DFT results

Na$_{2}$HfSi$_{2}$O$_{7}$ in #2, Al$_{\mathrm{Hf}}$
functional: r2SCAN with HSE06 band edges
remark: further charges may be stable
zero-phonon line energy E$_{ZPL}$ for capture of an electron by the defect with charge 0: 4.44 eV
reorganization energy for electron capture by the q = 0 defect: 1.61 eV
mean phonon energy ħω for electron capture at q = 0: 78 meV
lower bound on the electron–phonon coupling strength (Huang–Rhys S) for electron capture at defect charge 0: 20.7
classical NMP barrier (e⁻ capture, initial charge state 0): 1.25 eV
emission peak energy for radiative electron capture in charge state 0: 2.84 eV

Ga2Sn2Bi in P4/mbm
functional: r2SCAN+rVV10
imaginary part of the interband dielectric function at 3 eV: 9.5
imaginary part of the interband dielectric function at 5 eV: 2.1

Ni$_{2}$NbSn in #225
functional: r2SCAN meta-GGA
volume-normalised absorption cross-section of a small spherical particle in water over 400–700 nm: 7.3 μm²/μm³
volume-normalised absorption cross-section of a small spherical particle in water over 700–1350 nm: 6.4 μm²/μm³

C$_{5}$H$_{9}$Br$_{4}$FeN$_{2}$ in #4
functional: r2SCAN+rVV10
n(N 2p) per atom summed over filled states: 2.9
N 2p-band center vs. VBM (occupied states): -5.70 eV
n(H 1s) per atom summed over filled states: 0.6
H 1s-band center vs. VBM (occupied states): -5.55 eV
n(Fe 3d) per atom summed over filled states: 6.1
Fe 3d-band center vs. VBM (occupied states): -3.59 eV

ErNiGa$_{2}$ in #63
functional: r2SCAN meta-GGA
formation energy: -0.71 eV atom⁻¹

Hf$_{6}$FeAl$_{2}$ in #189
functional: r2SCAN meta-GGA
normalized volume derivative of the magnetic moment, (V/M)(dM/dV): 4.35
bulk modulus: 116 GPa

Zr$_{2}$VFe$_{3}$ in #166, at 8 gigapascals
functional: optB88-vdW+SOC
net magnetic moment μ: 0.39 μB/atom

HoSb$_{2}$O$_{4}$I in #123
functional: r2SCAN meta-GGA
net magnetic moment μ: 0.50 μB/atom

LaIr$_{3}$Al$_{2}$ in #191
functional: r2SCAN meta-GGA
average Bader volume per La atom: 20.4 Å^3
average Bader volume per Ir atom: 24.7 Å^3
average Bader volume per Al atom: 5.4 Å^3

TaHfWMo in #216
functional: PET-OMat-S (machine-learned potential)
B$_{0}$: 192 GPa

MgPt$_{2}$In in #123
functional: WC
mean density of states in a window of roughly ±0.4 eV centred on E$_{F}$: 0.313 states/eV per atom

zirconium digermanide (001)/RuAl$_{2}$(111) interface
functional: r2SCAN+rVV10
shortest nearest-neighbor distance across the interface: 2.38 angstrom
interface dipole potential step ΔV: 0.00 eV